Simulation summary

Task: estimate the HSE06 with spin–orbit coupling result for holes in MgBeSi2P4 (I-4).
Answer: 300 K Seebeck coefficient when doped to 1e+18 carriers per cubic centimeter 589 uV/K, 300 K Seebeck coefficient when doped to 1e+19 carriers per cubic centimeter 393 uV/K, 300 K Seebeck coefficient when doped to 1e+20 carriers per cubic centimeter 210 uV/K and 300 K Seebeck coefficient when doped to 1e+21 carriers per cubic centimeter 75 uV/K

Q: What does r2SCAN with spin–orbit coupling give for electrons in Zn2SnGeAs4 (I-4) (remark: The undoped crystal's own electrons and holes change the coefficient by 10 μV/K or more up to 10¹⁸ per cm³ at 900 K, and the second set's often at heavier doping and lower temperature too. Those values hang on the gap, and on giving electrons and holes the same relaxation time. r2SCAN usually makes a gap too narrow. HSE06 gives these bands a gap of 0.82 eV)?
A: The 300 K Seebeck coefficient when doped to 1e+18 carriers per cubic centimeter is -106 uV/K, the 300 K Seebeck coefficient when doped to 1e+19 carriers per cubic centimeter is -42 uV/K and the 300 K Seebeck coefficient when doped to 1e+20 carriers per cubic centimeter is -63 uV/K.

Q: What does r2SCAN with spin–orbit coupling give for holes in Sr2Hf3O8 (C2/m)?
A: The 300 K Seebeck coefficient when doped to 1e+18 carriers per cubic centimeter is 695 uV/K, the 300 K Seebeck coefficient when doped to 1e+19 carriers per cubic centimeter is 497 uV/K, the 300 K Seebeck coefficient when doped to 1e+20 carriers per cubic centimeter is 300 uV/K and the 300 K Seebeck coefficient when doped to 1e+21 carriers per cubic centimeter is 116 uV/K.

Task: estimate the HSE06 with spin–orbit coupling result for holes in Na2CaP4O12 (P4/nbm).
Answer: 300 K Seebeck coefficient when doped to 1e+18 carriers per cubic centimeter 560 uV/K, 300 K Seebeck coefficient when doped to 1e+19 carriers per cubic centimeter 363 uV/K and 300 K Seebeck coefficient when doped to 1e+20 carriers per cubic centimeter 177 uV/K

Task: estimate the r2SCAN with spin–orbit coupling result for holes in Ti3Pd4Sb4 (I-42m) (remark: The undoped crystal's own electrons and holes change the coefficient by 10 μV/K or more up to 10¹⁸ per cm³ at 600 K and up to 10¹⁹ at 900 K, and the second set's often at heavier doping and lower temperature too. Those values hang on the gap, and on giving electrons and holes the same relaxation time).
Answer: 300 K Seebeck coefficient when doped to 1e+18 carriers per cubic centimeter 628 uV/K, 300 K Seebeck coefficient when doped to 1e+19 carriers per cubic centimeter 431 uV/K, 300 K Seebeck coefficient when doped to 1e+20 carriers per cubic centimeter 241 uV/K and 300 K Seebeck coefficient when doped to 1e+21 carriers per cubic centimeter 93 uV/K

Task: estimate the HSE06 with spin–orbit coupling result for electrons in AgSbO3 (Fd-3m).
Answer: 300 K Seebeck coefficient when doped to 1e+18 carriers per cubic centimeter -323 uV/K, 300 K Seebeck coefficient when doped to 1e+19 carriers per cubic centimeter -143 uV/K and 300 K Seebeck coefficient when doped to 1e+20 carriers per cubic centimeter -38 uV/K

Task: estimate the r2SCAN with spin–orbit coupling result for holes in AsP3 (Cm) (remark: The undoped crystal's own electrons and holes change the coefficient by 10 μV/K or more up to 10¹⁹ per cm³ at 300 K, up to 10²⁰ at 600 K and up to 10²⁰ at 900 K, and the second set's often at heavier doping and lower temperature too. Those values, of which some even have their sign reversed, hang on the gap, and on giving electrons and holes the same relaxation time. r2SCAN usually makes a gap too narrow. HSE06 gives these bands a gap of 0.55 eV).
Answer: 300 K Seebeck coefficient when doped to 1e+18 carriers per cubic centimeter 18 uV/K, 300 K Seebeck coefficient when doped to 1e+19 carriers per cubic centimeter 291 uV/K, 300 K Seebeck coefficient when doped to 1e+20 carriers per cubic centimeter 131 uV/K and 300 K Seebeck coefficient when doped to 1e+21 carriers per cubic centimeter 25 uV/K

Task: estimate the r2SCAN with spin–orbit coupling result for electrons in orthorhombic LaYO3 (Pnma).
Answer: 300 K Seebeck coefficient when doped to 1e+18 carriers per cubic centimeter -655 uV/K, 300 K Seebeck coefficient when doped to 1e+19 carriers per cubic centimeter -457 uV/K, 300 K Seebeck coefficient when doped to 1e+20 carriers per cubic centimeter -264 uV/K and 300 K Seebeck coefficient when doped to 1e+21 carriers per cubic centimeter -112 uV/K

Q: What does r2SCAN with spin–orbit coupling give for holes in CuZn2InSe4 (I-42m) (remark: The undoped crystal's own electrons and holes change the coefficient by 10 μV/K or more up to 10¹⁸ per cm³ at 600 K and up to 10¹⁹ at 900 K, and the second set's often at heavier doping and lower temperature too. Those values, of which some even have their sign reversed, hang on the gap, and on giving electrons and holes the same relaxation time. r2SCAN usually makes a gap too narrow. HSE06 gives these bands a gap of 1.37 eV)?
A: The 300 K Seebeck coefficient when doped to 1e+18 carriers per cubic centimeter is 539 uV/K, the 300 K Seebeck coefficient when doped to 1e+19 carriers per cubic centimeter is 346 uV/K, the 300 K Seebeck coefficient when doped to 1e+20 carriers per cubic centimeter is 178 uV/K and the 300 K Seebeck coefficient when doped to 1e+21 carriers per cubic centimeter is 76 uV/K.

Q: What does HSE06 with spin–orbit coupling give for electron carriers in BaSi2O2N2 (Pbcn)?
A: The 300 K Seebeck coefficient when doped to 1e+18 carriers per cubic centimeter is -523 uV/K, the 300 K Seebeck coefficient when doped to 1e+19 carriers per cubic centimeter is -325 uV/K, the 300 K Seebeck coefficient when doped to 1e+20 carriers per cubic centimeter is -136 uV/K and the 300 K Seebeck coefficient when doped to 1e+21 carriers per cubic centimeter is -18 uV/K.

Task: estimate the r2SCAN with spin–orbit coupling result for holes in Sr2NH (R-3m) (remark: The holes are so heavy that they may hop rather than move in bands, which the calculation assumes).
Answer: 300 K Seebeck coefficient when doped to 1e+18 carriers per cubic centimeter 875 uV/K, 300 K Seebeck coefficient when doped to 1e+19 carriers per cubic centimeter 677 uV/K, 300 K Seebeck coefficient when doped to 1e+20 carriers per cubic centimeter 478 uV/K and 300 K Seebeck coefficient when doped to 1e+21 carriers per cubic centimeter 280 uV/K

Task: estimate the HSE06 with spin–orbit coupling result for holes in BaMgAsF (P4/nmm).
Answer: 300 K Seebeck coefficient when doped to 1e+18 carriers per cubic centimeter 539 uV/K, 300 K Seebeck coefficient when doped to 1e+19 carriers per cubic centimeter 342 uV/K, 300 K Seebeck coefficient when doped to 1e+20 carriers per cubic centimeter 168 uV/K and 300 K Seebeck coefficient when doped to 1e+21 carriers per cubic centimeter 54 uV/K

Q: What does HSE06 with spin–orbit coupling give for electron carriers in CdC5ONH5Cl2 (C2/c)?
A: The 300 K Seebeck coefficient when doped to 1e+18 carriers per cubic centimeter is -688 uV/K, the 300 K Seebeck coefficient when doped to 1e+19 carriers per cubic centimeter is -490 uV/K, the 300 K Seebeck coefficient when doped to 1e+20 carriers per cubic centimeter is -291 uV/K and the 300 K Seebeck coefficient when doped to 1e+21 carriers per cubic centimeter is -99 uV/K.

Q: What does HSE06 with spin–orbit coupling give for electron carriers in Ag2Al2TeSe3 (C2)?
A: The 300 K Seebeck coefficient when doped to 1e+18 carriers per cubic centimeter is -265 uV/K, the 300 K Seebeck coefficient when doped to 1e+19 carriers per cubic centimeter is -101 uV/K and the 300 K Seebeck coefficient when doped to 1e+20 carriers per cubic centimeter is -26 uV/K.

Q: What does HSE06 with spin–orbit coupling give for holes in antifluorite Mg2C?
A: The 300 K Seebeck coefficient when doped to 1e+18 carriers per cubic centimeter is 684 uV/K, the 300 K Seebeck coefficient when doped to 1e+19 carriers per cubic centimeter is 486 uV/K, the 300 K Seebeck coefficient when doped to 1e+20 carriers per cubic centimeter is 289 uV/K and the 300 K Seebeck coefficient when doped to 1e+21 carriers per cubic centimeter is 108 uV/K.

Q: What does HSE06 with spin–orbit coupling give for electron carriers in CaRu2As2 (I4/mmm)?
A: The 300 K Seebeck coefficient when doped to 1e+18 carriers per cubic centimeter is -1 uV/K, the 300 K Seebeck coefficient when doped to 1e+19 carriers per cubic centimeter is -1 uV/K, the 300 K Seebeck coefficient when doped to 1e+20 carriers per cubic centimeter is -1 uV/K and the 300 K Seebeck coefficient when doped to 1e+21 carriers per cubic centimeter is -1 uV/K.

Task: estimate the r2SCAN with spin–orbit coupling result for electron carriers in Ba3Ir(CN)3 (P63/m) (remark: The undoped crystal's own electrons and holes change the coefficient by 10 μV/K or more up to 10¹⁸ per cm³ at 600 K and up to 10¹⁹ at 900 K, and the second set's often at heavier doping and lower temperature too. Those values hang on the gap, and on giving electrons and holes the same relaxation time. r2SCAN usually makes a gap too narrow. HSE06 gives these bands a gap of 1.15 eV).
Answer: 300 K Seebeck coefficient when doped to 1e+18 carriers per cubic centimeter -446 uV/K, 300 K Seebeck coefficient when doped to 1e+19 carriers per cubic centimeter -253 uV/K, 300 K Seebeck coefficient when doped to 1e+20 carriers per cubic centimeter -96 uV/K and 300 K Seebeck coefficient when doped to 1e+21 carriers per cubic centimeter -20 uV/K

Q: What does r2SCAN with spin–orbit coupling give for holes in ZnRh2Se4 (Fd-3m) (remark: The undoped crystal's own electrons and holes change the coefficient by 10 μV/K or more up to 10¹⁹ per cm³ at 600 K and up to 10²⁰ at 900 K, and the second set's often at heavier doping and lower temperature too. Those values, of which some even have their sign reversed, hang on the gap, and on giving electrons and holes the same relaxation time. r2SCAN usually makes a gap too narrow. HSE06 gives these bands a gap of 1.17 eV)?
A: The 300 K Seebeck coefficient when doped to 1e+18 carriers per cubic centimeter is 726 uV/K, the 300 K Seebeck coefficient when doped to 1e+19 carriers per cubic centimeter is 528 uV/K, the 300 K Seebeck coefficient when doped to 1e+20 carriers per cubic centimeter is 332 uV/K and the 300 K Seebeck coefficient when doped to 1e+21 carriers per cubic centimeter is 148 uV/K.

Task: estimate the HSE06 with spin–orbit coupling result for holes in Li3TaO4 (P2/c).
Answer: 300 K Seebeck coefficient when doped to 1e+18 carriers per cubic centimeter 720 uV/K, 300 K Seebeck coefficient when doped to 1e+19 carriers per cubic centimeter 522 uV/K, 300 K Seebeck coefficient when doped to 1e+20 carriers per cubic centimeter 324 uV/K and 300 K Seebeck coefficient when doped to 1e+21 carriers per cubic centimeter 138 uV/K

Task: estimate the HSE06 with spin–orbit coupling result for holes in CaCdSn (P-62m).
Answer: 300 K Seebeck coefficient when doped to 1e+18 carriers per cubic centimeter -78 uV/K, 300 K Seebeck coefficient when doped to 1e+19 carriers per cubic centimeter -77 uV/K, 300 K Seebeck coefficient when doped to 1e+20 carriers per cubic centimeter -54 uV/K and 300 K Seebeck coefficient when doped to 1e+21 carriers per cubic centimeter 18 uV/K

Q: What does r2SCAN with spin–orbit coupling give for holes in PrP (Fm-3m) (remark: The undoped crystal's own electrons and holes change the coefficient by 10 μV/K or more up to 10²⁰ per cm³ at 300 K, up to 10²¹ at 600 K and up to 10²¹ at 900 K, and the second set's often at heavier doping and lower temperature too. Those values, of which some even have their sign reversed, hang on the overlap, and on giving electrons and holes the same relaxation time. r2SCAN can close a real gap. In the DFT code and without spin-orbit coupling, HSE06 gives these bands no gap)?
A: The 300 K Seebeck coefficient when doped to 1e+18 carriers per cubic centimeter is -4 uV/K, the 300 K Seebeck coefficient when doped to 1e+19 carriers per cubic centimeter is -4 uV/K, the 300 K Seebeck coefficient when doped to 1e+20 carriers per cubic centimeter is -1 uV/K and the 300 K Seebeck coefficient when doped to 1e+21 carriers per cubic centimeter is 25 uV/K.

Task: estimate the r2SCAN with spin–orbit coupling result for holes in BaNb2O3(AsO4)2 (R-3m).
Answer: 300 K Seebeck coefficient when doped to 1e+18 carriers per cubic centimeter 766 uV/K, 300 K Seebeck coefficient when doped to 1e+19 carriers per cubic centimeter 568 uV/K, 300 K Seebeck coefficient when doped to 1e+20 carriers per cubic centimeter 370 uV/K and 300 K Seebeck coefficient when doped to 1e+21 carriers per cubic centimeter 175 uV/K

Q: What does r2SCAN with spin–orbit coupling give for holes in double perovskite Sr2InTaO6?
A: The 300 K Seebeck coefficient when doped to 1e+18 carriers per cubic centimeter is 751 uV/K, the 300 K Seebeck coefficient when doped to 1e+19 carriers per cubic centimeter is 553 uV/K, the 300 K Seebeck coefficient when doped to 1e+20 carriers per cubic centimeter is 356 uV/K and the 300 K Seebeck coefficient when doped to 1e+21 carriers per cubic centimeter is 167 uV/K.

Task: estimate the HSE06 with spin–orbit coupling result for holes in Ba4O3F2 (C2/m) (remark: The holes are so heavy that they may hop rather than move in bands, which the calculation assumes).
Answer: 300 K Seebeck coefficient when doped to 1e+18 carriers per cubic centimeter 723 uV/K, 300 K Seebeck coefficient when doped to 1e+19 carriers per cubic centimeter 525 uV/K, 300 K Seebeck coefficient when doped to 1e+20 carriers per cubic centimeter 325 uV/K and 300 K Seebeck coefficient when doped to 1e+21 carriers per cubic centimeter 118 uV/K

Q: What does HSE06 with spin–orbit coupling give for electron carriers in Bi4V2O11 (Cm)?
A: The 300 K Seebeck coefficient when doped to 1e+18 carriers per cubic centimeter is -561 uV/K, the 300 K Seebeck coefficient when doped to 1e+19 carriers per cubic centimeter is -365 uV/K, the 300 K Seebeck coefficient when doped to 1e+20 carriers per cubic centimeter is -185 uV/K and the 300 K Seebeck coefficient when doped to 1e+21 carriers per cubic centimeter is -54 uV/K.

Q: What does r2SCAN with spin–orbit coupling give for electron carriers in YAg3P2S8 (C2/c)?
A: The 300 K Seebeck coefficient when doped to 1e+18 carriers per cubic centimeter is -551 uV/K, the 300 K Seebeck coefficient when doped to 1e+19 carriers per cubic centimeter is -355 uV/K, the 300 K Seebeck coefficient when doped to 1e+20 carriers per cubic centimeter is -182 uV/K and the 300 K Seebeck coefficient when doped to 1e+21 carriers per cubic centimeter is -63 uV/K.

Task: estimate the r2SCAN with spin–orbit coupling result for holes in rosenhahnite (Ca3Si3O8(OH)2) (remark: The holes are so heavy that they may hop rather than move in bands, which the calculation assumes).
Answer: 300 K Seebeck coefficient when doped to 1e+18 carriers per cubic centimeter 683 uV/K, 300 K Seebeck coefficient when doped to 1e+19 carriers per cubic centimeter 485 uV/K, 300 K Seebeck coefficient when doped to 1e+20 carriers per cubic centimeter 286 uV/K and 300 K Seebeck coefficient when doped to 1e+21 carriers per cubic centimeter 85 uV/K

Task: estimate the r2SCAN with spin–orbit coupling result for holes in ZnZrF6 (Fm-3m).
Answer: 300 K Seebeck coefficient when doped to 1e+18 carriers per cubic centimeter 779 uV/K, 300 K Seebeck coefficient when doped to 1e+19 carriers per cubic centimeter 581 uV/K, 300 K Seebeck coefficient when doped to 1e+20 carriers per cubic centimeter 382 uV/K and 300 K Seebeck coefficient when doped to 1e+21 carriers per cubic centimeter 185 uV/K

Q: What does r2SCAN with spin–orbit coupling give for holes in AsPO5 (P212121) (remark: The holes are so heavy that they may hop rather than move in bands, which the calculation assumes)?
A: The 300 K Seebeck coefficient when doped to 1e+18 carriers per cubic centimeter is 769 uV/K, the 300 K Seebeck coefficient when doped to 1e+19 carriers per cubic centimeter is 571 uV/K, the 300 K Seebeck coefficient when doped to 1e+20 carriers per cubic centimeter is 372 uV/K and the 300 K Seebeck coefficient when doped to 1e+21 carriers per cubic centimeter is 172 uV/K.

Task: estimate the HSE06 with spin–orbit coupling result for holes in Ag2HgGeSe3S (Cm).
Answer: 300 K Seebeck coefficient when doped to 1e+18 carriers per cubic centimeter 457 uV/K, 300 K Seebeck coefficient when doped to 1e+19 carriers per cubic centimeter 268 uV/K, 300 K Seebeck coefficient when doped to 1e+20 carriers per cubic centimeter 129 uV/K and 300 K Seebeck coefficient when doped to 1e+21 carriers per cubic centimeter 72 uV/K

Q: What does r2SCAN with spin–orbit coupling give for electrons in Sr4HfTi3O12 (Cmmm)?
A: The 300 K Seebeck coefficient when doped to 1e+18 carriers per cubic centimeter is -529 uV/K, the 300 K Seebeck coefficient when doped to 1e+19 carriers per cubic centimeter is -330 uV/K, the 300 K Seebeck coefficient when doped to 1e+20 carriers per cubic centimeter is -136 uV/K and the 300 K Seebeck coefficient when doped to 1e+21 carriers per cubic centimeter is -39 uV/K.

Task: estimate the HSE06 with spin–orbit coupling result for holes in MgNb2O4 (Pbcm).
Answer: 300 K Seebeck coefficient when doped to 1e+18 carriers per cubic centimeter 444 uV/K, 300 K Seebeck coefficient when doped to 1e+19 carriers per cubic centimeter 251 uV/K, 300 K Seebeck coefficient when doped to 1e+20 carriers per cubic centimeter 93 uV/K and 300 K Seebeck coefficient when doped to 1e+21 carriers per cubic centimeter 24 uV/K